DFT results

- orthorhombic diantimony triselenide (space group Pnma), Si-on-Sb substitution (Si_Sb), Wyck. 4c, x/a = 0.36, y/b = 0.25, z/c = 0.96: DFT-HSE06 ε(+1/−1) − Ev 1.08 eV, Ec − ε(+1/−1) 0.36 eV
- monoclinic CuNb3O8 (space group P2_1/c), Nb self-interstitial (Nb_i): r2SCAN with HSE06 band edges ε(+1/0) − Ev 1.33 eV, Ec − ε(+1/0) 0.44 eV, ε(0/−1) − Ev 1.40 eV, Ec − ε(0/−1) 0.38 eV
- orthorhombic MgSi2B12 (space group Pnma), Sb-on-Si substitution (Sb_Si), Wyck. 4c, x/a = 0.42, y/b = 0.25, z/c = 0.1: DFT-HSE06 (remark: further charges may be stable) ε(+1/0) − Ev 2.55 eV, Ec − ε(+1/0) 0.09 eV
- monoclinic Sr3Al2P4 (space group C2/c), vacant P site (Va_P), frac. coords [0.16, 0.08, 0.58], Wyckoff symbol 8f: DD-RSH-CAM ε(0/−1) − Ev 1.79 eV, Ec − ε(0/−1) 0.38 eV
- zinc-blende cadmium(II) telluride, vacant Cd site next to a F-on-Te substitution (Va_Cd–F_Te): DFT-HSE06 ε(+1/−1) − Ev 0.34 eV, Ec − ε(+1/−1) 1.18 eV
- beta-gallium sesquioxide, Zn-on-Ga substitution next to a N-on-O substitution (Zn_Ga–N_O): PBE0 (remark: N_O–Zn_Ga(+6) is lower with its parts further apart; N_O–Zn_Ga(+6) may not be converged; the host may rearrange around N_O–Zn_Ga(+4)) ε(+6/+4) − Ev 0.75 eV
- rutile hafnium(IV) oxide (space group P4_2/mnm), O self-interstitial (O_i): DFT-HSE06 ε(0/−2) − Ev 2.29 eV, Ec − ε(0/−2) 3.34 eV
- triclinic C22H24N4O4Zn (space group P-1), vacant O site (Va_O), 2i Wyckoff site with reduced coordinates (0.12, 0.82, 0.14): DFT-HSE06 ε(+2/0) − Ev 0.64 eV, Ec − ε(+2/0) 2.22 eV
- ZnSn2O5 (space group Cmcm), N on O's site, site 4c at 0 0.78 0.25: r2SCAN with HSE06 band edges ε(+1/0) − Ev 0.30 eV, Ec − ε(+1/0) 2.44 eV, ε(0/−1) − Ev 1.21 eV, Ec − ε(0/−1) 1.53 eV
- rhombohedral Sr6YAl(BO3)6 (space group R-3), vacant B site (Va_B): r2SCAN with HSE06 band edges ε(−1/−2) − Ev 3.07 eV, Ec − ε(−1/−2) 3.75 eV, ε(−2/−3) − Ev 3.26 eV, Ec − ε(−2/−3) 3.56 eV
- melt-quenched amorphous Ta28.57O71.43, Os-on-Ta substitution (Os_Ta), average over sites: DFT-r2SCAN (remark: the same calculation in HSE06 failed its lab check; a learned potential made the glass) ε(+1/0) − Ev 1.63 eV, ε(0/−1) − Ev 2.43 eV, ε(−1/−2) − Ev 2.94 eV, ε(−2/−3) − Ev 3.40 eV
- orthorhombic ordered MgSe0.75S0.25 (space group Pmn2_1), vacant Se site (Va_Se), Wyckoff position 2a (0, 0.16, 0.62): r2SCAN+rVV10 with HSE06 band edges (remark: further charges may be stable) ε(+2/0) − Ev 2.15 eV, Ec − ε(+2/0) 1.71 eV